Calculated properties

| crystal | symmetry | method | cell volume per atom [Å³ per atom] |
|---|---|---|---|
| AlSi4C4N | R3m | DFT (r2SCAN) | 10 |
| Rb4CuSb2Cl12 | C2/m | r2SCAN+U+rVV10 | 28 |